crystal & symmetry & system & theory & remark & result \\
\hline
hardystonite (ZnCa$_{2}$Si$_{2}$O$_{7}$) & - & pair of Si_Zn and Zn_Si antisite defects, charge: 0 & r²SCAN & - & energy to exchange two nearby atoms 1.54 eV \\
CuAg2Zn6 & Cmmm & - & r²SCAN & - & unscreened plasma energy of free electrons 7.63 eV; least unscreened plasma energy over polarisations 7.11 eV; lowest plasmon 11.06 eV; plasmonic quality −ε1/ε2 at 633 nm 1.1; sunlight absorbed by an opaque piece 20 %; daylight through a 10 nm film 24 % \\
Pt3Si & C2/m & - & r²SCAN & - & percent change of axes for 1 percent of volume (a) 0.17; percent change of axes for 1 percent of volume (b) 0.40; percent change of axes for 1 percent of volume (c) 0.28 \\
MoTa$_{5}$ & P4/mmm & - & EAM (force field) & - & lowest optical phonon at the zone centre (negative if imaginary) 70.39 cm⁻¹ \\
Cd$_{3}$MgSeTe$_{3}$ & R3m & - & PET-OMat-S (machine-learned potential) & without LO-TO splitting & highest zone-center phonon frequency 245 cm-1 \\
Ba4Bi3SbO12 & C2/m & electrons & HSE06 + SOC & - & highest power factor over relaxation time (with a coefficient of at least 100 microvolt per K, 300 K) 7.4 ×10¹⁰ W/(m K² s) \\
NaPbMoF6 & P-31c & - & r²SCAN+U & - & Curie temperature 1.3 K; mean field temperature 1.6 K; Curie Weiss temperature 1.6 K; magnon bandwidth 0.37 meV; spin wave stiffness 2.0 meV Å²; exchange stiffness 0.02 pJ/m \\
amorphous Ge40S34Se26 & - & - & r²SCAN+rVV10 & a learned potential made the glass; its conductivities tend to be high & Cahill-Pohl minimum thermal conductivity at 300 K 0.36 W/(m K); Cahill-Pohl minimum thermal conductivity at high temperature 0.37 W/(m K); longitudinal speed of sound 2.76 km/s; transverse speed of sound 1.57 km/s \\
a-La–Si–O (18.2 at.% La, 18.2 at.% Si and 63.6 at.% O) & - & La-site Ta & HSE & this method missed its lab check; a learned potential made the glass; only 3 of 6 sites gave a value & standard deviation over sites of the vertical level above valence band (charge +1 to 0) 0.18 eV; standard deviation over sites of the vertical level above valence band (charge 0 to -1) 0.06 eV \\
K2CeYO4 & P2/m & - & r²SCAN+U & - & mean electron effective mass 0.80 m_e \\
Sc3PdAg2 & P4/mmm & - & r²SCAN & - & field gradient Vzz (Pd) -1.03 ×10²¹ V/m²; field gradient's asymmetry (Pd) 0.00; quadrupole coupling size (Pd) 16.5 MHz; highest NQR line (Pd) 4.95 MHz; field gradient Vzz (Ag) 0.38 ×10²¹ V/m²; field gradient's asymmetry (Ag) 0.00 \\
ScAl$_{3}$ in contact with SiGe(001) & - & - & r²SCAN & - & interface energy 0.45 J/m² \\
MgHf4Zr5 & P4/mmm & (101) surface, 9.3 Å film & HSE & - & theoretical band gap 0.0 eV \\
AlPt$_{6}$Hf & P4/mmm & - & GGA-PBEsol & - & density of states within about 0.4 eV of the Fermi level 0.470 states/eV per atom \\
Sc3Pt7Si4 & C2/m & - & r²SCAN & - & shear modulus 71.7 GPa; Young's modulus 190 GPa; Poisson ratio 0.33; density 12 g/cm³; hydrostatic bulk modulus 183 GPa; universal anisotropy index 0.16 \\
Ca3Br5Cl & Cmmm & - & r²SCAN+rVV10 & - & mean Bader charge (Ca) 1.58 e; mean Bader charge (Br) -0.79 e; mean Bader charge (Cl) -0.82 e \\
In7Re(BO3)8 & P-1 & - & r²SCAN & - & density 5.83 g/cm³; energy above competing phases 53 meV/atom; cohesive energy 5.75 eV/atom \\
MgCd2S3 & Imm2 & Cd on S's site, site 2b at 0 0.5 0.27, in the growth that favours it most & r²SCAN with HSE06 band edges & - & formation energy with Fermi level at valence band top (charge +3) -0.98 eV; formation energy with Fermi level at valence band top (charge +2) -0.72 eV \\
Ti$_{3}$LaBa$_{2}$O$_{9}$ & Cmmm & neutral Ba vacancy defect, Ba-rich chemical potentials & r²SCAN+U & - & formation energy 3.5 eV \\
FeMn$_{3}$(100) surface & Immm & - & r²SCAN & - & work function 3.8 eV \\
Sn$_{3}$CuBa & Cmmm & - & r²SCAN & - & formation energy -0.4 eV/atom \\
SbO$_{5}$As & P2$_{1}$2$_{1}$2$_{1}$ & - & r²SCAN+D4 & - & net magnetic moment 0.0 μB/atom \\
Sc2HfRh3 & Cmmm & - & r²SCAN & - & nearest neighbours (Hf–Rh) 2.76 Å; nearest neighbours (Sc–Rh) 2.80 Å \\
K2BaTa2O7 & I4/mmm & at 8 GPa & TPSSh & - & theoretical band gap 3.1 eV \\
RhCaSr$_{3}$O$_{6}$ & R$\bar{3}$c & - & r²SCAN & - & net magnetic moment 0.1 μB/atom \\
Pt$_{2}$Rh$_{5}$Ni$_{5}$ & C2/m & - & r²SCAN & - & states at the Fermi level per eV per atom of its element (Ni 3d) 1.00; states at the Fermi level per eV per atom of its element (Rh 4d) 1.06; states at the Fermi level per eV per atom of its element (Pt 5d) 0.58 \\
UGdLiF$_{8}$ & I$\bar{4}$ & - & r²SCAN+U & - & volume 14 Å³/atom \\
Sr2Ca3Sb4 & P21/c & (100) surface, ending in Sb over Sr & r²SCAN+rVV10 & - & theoretical gap at face 0.29 eV \\
C$_{20}$H$_{12}$Cl$_{2}$N$_{2}$Pd & P$\bar{1}$ & - & r²SCAN+rVV10 shifted to the HSE06 gap & - & refractive index at long wavelengths 2.03; electronic permittivity 4.14; refractive index at 589 nm 2.21; birefringence at long wavelengths 0.626; birefringence at 589 nm 0.826; Abbe number 6.0 \\
IrLiKBr$_{6}$ & P$\bar{3}$1c & - & r²SCAN+rVV10 & - & states at the Fermi level 0.37 per eV per atom \\
Fe2CoIr6 & P-31m & - & PBEsol+DMFT & - & largest lasting moment of a d shell in the paramagnet 1.687 μB; largest instantaneous moment of a d shell 2.345 μB; mass enhancement of the quasiparticles 2.289 \\
Ni$_{3}$Th$_{3}$Sb$_{4}$ & I$\bar{4}$3d & - & r²SCAN & without LO-TO splitting & highest zone-center phonon frequency 195 cm-1 \\